The 155Gd Mössbauer parameters of GdScS2I2 (Pmm2) was studied in r²SCAN+rVV10, where its Gd isomer shift relative to the SmPd3 source equals 0.49 mm/s, its quadrupolar coupling constant at the Gd nucleus equals -1.21 mm/s, its EFG V_zz (Gd) equals -2.75 ×10²¹ V/m² and its electric field gradient asymmetry η at the gadolinium nucleus equals 0.10.